Calculated properties

| Crystal | Symmetry | Method | DOS(E$_F$) [per eV per atom] |
|---|---|---|---|
| Ga1 Ni4 Sn1 | Pmc2$_1$ | DFT-r2SCAN | 0.34 |
| Ni1 S6 Zr3 | R$\bar{3}$ | DFT-r2SCAN | 0.34 |
| Ag1 Pt1 Te4 | C2/m | r2SCAN+rVV10 | 0.44 |
| Hg2 La3 | I4/mmm | DFT-r2SCAN | 0.88 |
| Te | Pnnm | r2SCAN+rVV10 | 0.48 |
| Al1 Ge3 Yb2 | Pnma | DFT-r2SCAN | 0.73 |
| MgPdTe | F-43m | DFT-r2SCAN | 0.032 |
| SrMg2Sn | P4/nmm | DFT-r2SCAN | 0.20 |